DFT results

crystal & theory & result \\
\hline
I4/mcm Mo5Si3(100) on 4H SiC(10-10) & r2SCAN+rVV10 & shortest distance across 1.97 Å; interface dipole -0.58 eV \\
Fm$\bar{3}$m GeTe(100) deposited on F$\bar{4}$3m InP(100), lattice match 2 & r2SCAN+rVV10 & shortest distance across 2.38 Å \\
Pm$\bar{3}$m TbHg(100) deposited on Fd$\bar{3}$m Ge(100) & r2SCAN+rVV10 & shortest distance across 2.74 Å; interface dipole -1.19 eV \\
I4/mmm TiAl$_{3}$(101) deposited on R3m InSe(0001) & r2SCAN+rVV10 & shortest distance across 2.39 Å; interface dipole -0.71 eV \\
I4$_{1}$md NbP(001) deposited on Fd$\bar{3}$m YRh$_{2}$(100) & r2SCAN+rVV10 & shortest distance across 2.43 Å \\
C2/c Ta$_{6}$S(10$\bar{1}$) deposited on P2$_{1}$/m HfSe$_{3}$(001) & r2SCAN+rVV10 & shortest distance across 2.51 Å; interface dipole -0.86 eV \\
Pm$\bar{3}$m AuZn(111) deposited on R$\bar{3}$m Sb$_{2}$Te$_{3}$(0001) & r2SCAN+rVV10 & shortest distance across 2.72 Å; interface dipole 0.426 eV \\
Cmc2$_{1}$ Rb$_{2}$Se$_{3}$(110) deposited on F$\bar{4}$3m GaAs(111)A, lattice match 3 & r2SCAN+rVV10 & shortest distance across 2.39 Å; interface dipole -0.959 eV \\